First-principles data

Crystal	Space group	Case	Functional	Result
orthorhombic Y2TeSe2	Immm	-	PBEsol, with HSE06's band energies	magnitude of the Seebeck coefficient at a hole concentration of 10¹⁸ cm⁻³ in that model 350 μV/K; valence-band DOS mass m*_DOS based on HSE06 band energies 0.41 m_0; electron weighted mobility μw (mobility × DOS mass^(3/2)) 27 cm² V⁻¹ s⁻¹; hole mobility weighted by the density-of-states effective mass to the power 3/2 24 cm² V⁻¹ s⁻¹; ambipolar charge-carrier mobility (μ_amb) 85 cm² V⁻¹ s⁻¹
GaSbSe	Pnma	carriers: holes	PBEsol, with HSE06's band energies	magnitude of the Seebeck coefficient at a hole concentration of 10¹⁸ cm⁻³ in that model 380 μV/K; valence-band DOS mass m*_DOS based on HSE06 band energies 0.63 m_0